Simulation summary

Compound & Space group & Case & Functional & Result \\
\hline
CsRaBiThO$_6$ & F$\bar{4}$3m & - & r2SCAN, harmonic & upper-to-lower edge frequency ratio of the lowest phonon band gap (r2SCAN, 1 if no gap) 1.17; zero-point vibrational energy (ZPVE) from the r2SCAN meta-GGA 45.3 meV/atom; vibrational entropy S$_{vib}$ at 298 K (r2SCAN) 290 J/(mol K) \\
Li-Au-In compound Li$_2$AuIn & F$\bar{4}$3m & - & PET-OMAD-S (machine-learned potential) & lowest zone-center optical phonon frequency (negative if imaginary) 118.3 cm-1; isotropically averaged linear thermal expansion coefficient (TEC) at 300 K 20.75 10⁻⁶/K; Gruneisen gamma at 300 K 1.670; C$_p$ at 300 K 93.76 J/(mol K); S at 298.15 K 137.00 J/(mol K) \\
tantalum tin hydride Ta$_3$SnH$_2$ & P4$_2$/mmc & element: H & PBEsol, harmonic & top-to-bottom frequency ratio of the lowest-lying gap in the PBEsol phonon spectrum (1 when there is no gap) 4.59; zero-point vibrational energy calculated with PBEsol 97.7 meV/atom; vibrational contribution to the entropy at T = 298 K from DFT-PBEsol 155.4 J/(mol K); mean vibration frequency ⟨ω⟩ of hydrogen atoms with the PBEsol functional 1311 cm-1; H-sublattice mean force constant with the PBEsol functional 105 N/m; DFT-PBEsol per-axis ⟨u²⟩^(1/2) of H at T = 0 K 0.1162 Å \\
LaRuPO & P4/nmm & - & PBEsol, quasi-harmonic to first order, at constant pressure & isobaric heat capacity C$_p$ at 300 K (PBEsol) 87.6 J/(mol K) \\
Hf$_3$Ir$_3$Ge$_2$Si & P$\bar{6}$2m & - & a learned potential, harmonic, at constant volume, on a structure that the potential relaxed and DFT didn't & lattice specific heat C$_v$ at 298 K (harmonic phonons, ML potential) 209.7 J/(mol K) \\
sodium nickel sulfide Na$_2$Ni$_3$S$_4$ & Fmmm & element: Na & r2SCAN, harmonic, at constant volume & harmonic vibrational heat capacity at 298 K calculated with r2SCAN 202.5 J/(mol K) \\
Heusler ScCu$_2$Ga & Fm$\bar{3}$m & - & DFT (PBEsol) & lowest zone-center optical phonon frequency (negative if imaginary) 121.8 cm-1; isotropically averaged linear thermal expansion coefficient (TEC) at 300 K 16.08 10⁻⁶/K; Gruneisen gamma at 300 K 2.074; C$_p$ at 300 K 98.24 J/(mol K); S at 298.15 K 141.28 J/(mol K) \\
Ho-Ni-Al compound Ho$_2$NiAl$_3$ & R$\bar{3}$m & element: Ni & r2SCAN, harmonic & upper-to-lower edge frequency ratio of the lowest phonon band gap (r2SCAN, 1 if no gap) 1.11; zero-point vibrational energy (ZPVE) from the r2SCAN meta-GGA 33.9 meV/atom; vibrational entropy S$_{vib}$ at 298 K (r2SCAN) 195.0 J/(mol K); mean vibration frequency of nickel atoms with the r²SCAN meta-GGA 121 cm-1; r²SCAN average force constant of nickel 54 N/m; r2SCAN rms vibrational amplitude of Ni per Cartesian direction at 0 K 0.05 Å \\
Li-Ac-Bi compound Li$_3$AcBi$_2$ & P$\bar{3}$m1 & - & PBEsol, quasi-harmonic to first order, at constant pressure, with the electrons' part, if any & isobaric heat capacity C$_p$ at 300 K (PBEsol) 142.8 J/(mol K) \\
L12 TaIr$_3$ & - & - & DFT (PBEsol) & lowest zone-center optical phonon frequency (negative if imaginary) 130.2 cm-1; isotropically averaged linear thermal expansion coefficient (TEC) at 300 K 5.782 10⁻⁶/K; Gruneisen gamma at 300 K 2.265; C$_p$ at 300 K 97.60 J/(mol K); S at 298.15 K 137.64 J/(mol K) \\
potassium scandium sulfide KScS$_2$ & R$\bar{3}$m & element: K & r2SCAN+rVV10, harmonic & upper-to-lower edge frequency ratio of the lowest phonon band gap (r2SCAN, 1 if no gap) 1; zero-point vibrational energy (ZPVE) from the r2SCAN meta-GGA 37.5 meV/atom; vibrational entropy S$_{vib}$ at 298 K (r2SCAN) 114.4 J/(mol K); harmonic vibrational heat capacity at 298 K calculated with r2SCAN 91.6 J/(mol K); mean vibration frequency of potassium atoms with the r²SCAN meta-GGA 137 cm-1; 1D u$_{rms}$(K) at 298 K (r2SCAN+rVV10) 0.114 Å \\
Ti$_2$CN & R$\bar{3}$m & - & PBEsol, harmonic & top-to-bottom frequency ratio of the lowest-lying gap in the PBEsol phonon spectrum (1 when there is no gap) 1.14; zero-point vibrational energy calculated with PBEsol 79.7 meV/atom; vibrational contribution to the entropy at T = 298 K from DFT-PBEsol 53.6 J/(mol K); constant-volume heat capacity at 298 K (PBEsol, harmonic approximation) 70.0 J/(mol K) \\